Crystal  Space group  Theory  Result
Sr2Pd5In3  Ibam  r2SCAN  bare plasma frequency ω$_{pl}$ 2.95 eV; RMS Fermi velocity 4.18 ×10⁵ m/s; ρλ 26.3 ×10⁻¹⁶ Ω m²; smallest principal plasma frequency 2.63 eV; Drude plasma energy (maximum over directions) 3.41 eV; resistivity scaling figure of merit ρλ for the best axis 22.3 ×10⁻¹⁶ Ω m²
tetragonal Ca$_2$Zn$_3$Al$_5$  P$\bar{4}$m2  r2SCAN  bare plasma frequency ω$_{pl}$ 4.70 eV; RMS Fermi velocity 7.61 ×10⁵ m/s; ρλ 18.3 ×10⁻¹⁶ Ω m²; smallest principal plasma frequency 2.46 eV; Drude plasma energy (maximum over directions) 5.49 eV; resistivity scaling figure of merit ρλ for the best axis 13.8 ×10⁻¹⁶ Ω m²
orthorhombic CoAl$_5$  Pmma  r2SCAN  bare plasma frequency ω$_{pl}$ 5.31 eV; RMS Fermi velocity 7.84 ×10⁵ m/s; ρλ 14.4 ×10⁻¹⁶ Ω m²; smallest principal plasma frequency 4.31 eV; Drude plasma energy (maximum over directions) 6.13 eV; resistivity scaling figure of merit ρλ for the best axis 11.2 ×10⁻¹⁶ Ω m²
tetragonal Pd$_5$Cu$_2$Ag  I4/mmm  r2SCAN  bare plasma frequency ω$_{pl}$ 6.01 eV; RMS Fermi velocity 5.53 ×10⁵ m/s; ρλ 8.66 ×10⁻¹⁶ Ω m²; smallest principal plasma frequency 5.49 eV; Drude plasma energy (maximum over directions) 6.25 eV; resistivity scaling figure of merit ρλ for the best axis 7.98 ×10⁻¹⁶ Ω m²
cubic Sc$_3$NbO  Pm$\bar{3}$m  r2SCAN  bare plasma frequency ω$_{pl}$ 3.66 eV; RMS Fermi velocity 3.25 ×10⁵ m/s; ρλ 13.0 ×10⁻¹⁶ Ω m²; degree of transport spin polarisation -9 %
tetragonal Ta$_4$FeCu  P4/mcc  r2SCAN  bare plasma frequency ω$_{pl}$ 2.23 eV; RMS Fermi velocity 1.95 ×10⁵ m/s; ρλ 21.1 ×10⁻¹⁶ Ω m²; smallest principal plasma frequency 1.96 eV; Drude plasma energy (maximum over directions) 2.68 eV; resistivity scaling figure of merit ρλ for the best axis 15.4 ×10⁻¹⁶ Ω m²
cubic CePt$_4$In  F$\bar{4}$3m  r2SCAN  bare plasma frequency ω$_{pl}$ 2.73 eV; RMS Fermi velocity 2.37 ×10⁵ m/s; ρλ 19.2 ×10⁻¹⁶ Ω m²
Au2AgGe  P4/mmm  r2SCAN  bare plasma frequency ω$_{pl}$ 6.74 eV; RMS Fermi velocity 10.4 ×10⁵ m/s; ρλ 11.7 ×10⁻¹⁶ Ω m²; smallest principal plasma frequency 6.54 eV; Drude plasma energy (maximum over directions) 7.11 eV; resistivity scaling figure of merit ρλ for the best axis 9.88 ×10⁻¹⁶ Ω m²
monoclinic CuMo$_6$Se$_6$  C2/m  r2SCAN+rVV10  bare plasma frequency ω$_{pl}$ 1.41 eV; RMS Fermi velocity 1.93 ×10⁵ m/s; ρλ 60.4 ×10⁻¹⁶ Ω m²; smallest principal plasma frequency 0.67 eV; Drude plasma energy (maximum over directions) 2.10 eV; resistivity scaling figure of merit ρλ for the best axis 34.4 ×10⁻¹⁶ Ω m²
orthorhombic CaY$_5$Ag$_6$  Cmmm  r2SCAN  bare plasma frequency ω$_{pl}$ 4.27 eV; RMS Fermi velocity 5.33 ×10⁵ m/s; ρλ 15.2 ×10⁻¹⁶ Ω m²; smallest principal plasma frequency 4.06 eV; Drude plasma energy (maximum over directions) 4.38 eV; resistivity scaling figure of merit ρλ for the best axis 14.6 ×10⁻¹⁶ Ω m²
cubic Tm$_4$Ir$_7$Ge$_6$  Im$\bar{3}$m  r2SCAN  bare plasma frequency ω$_{pl}$ 2.63 eV; RMS Fermi velocity 3.86 ×10⁵ m/s; ρλ 29.6 ×10⁻¹⁶ Ω m²
monoclinic ZrTi$_5$N$_6$  C2/m  r2SCAN  bare plasma frequency ω$_{pl}$ 6.58 eV; RMS Fermi velocity 6.35 ×10⁵ m/s; ρλ 7.54 ×10⁻¹⁶ Ω m²; smallest principal plasma frequency 6.28 eV; Drude plasma energy (maximum over directions) 6.75 eV; resistivity scaling figure of merit ρλ for the best axis 7.19 ×10⁻¹⁶ Ω m²
tetragonal Y$_5$MgCu$_4$  P4/mmm  r2SCAN  bare plasma frequency ω$_{pl}$ 4.21 eV; RMS Fermi velocity 4.63 ×10⁵ m/s; ρλ 13.9 ×10⁻¹⁶ Ω m²; smallest principal plasma frequency 3.62 eV; Drude plasma energy (maximum over directions) 4.47 eV; resistivity scaling figure of merit ρλ for the best axis 12.5 ×10⁻¹⁶ Ω m²
LiMgPdSn-type CrFeCoAl  -  r2SCAN  bare plasma frequency ω$_{pl}$ 0.55 eV; RMS Fermi velocity 1.13 ×10⁵ m/s; ρλ 201 ×10⁻¹⁶ Ω m²; degree of transport spin polarisation 60 %
tetragonal ScHf$_2$Si$_2$  P4/mbm  r2SCAN  bare plasma frequency ω$_{pl}$ 2.78 eV; RMS Fermi velocity 2.90 ×10⁵ m/s; ρλ 19.8 ×10⁻¹⁶ Ω m²; smallest principal plasma frequency 2.68 eV; Drude plasma energy (maximum over directions) 2.96 eV; resistivity scaling figure of merit ρλ for the best axis 17.4 ×10⁻¹⁶ Ω m²
Sc6MnIr5  Cmmm  r2SCAN  bare plasma frequency ω$_{pl}$ 3.54 eV; RMS Fermi velocity 5.30 ×10⁵ m/s; ρλ 22.7 ×10⁻¹⁶ Ω m²; smallest principal plasma frequency 3.13 eV; Drude plasma energy (maximum over directions) 4.14 eV; resistivity scaling figure of merit ρλ for the best axis 17.3 ×10⁻¹⁶ Ω m²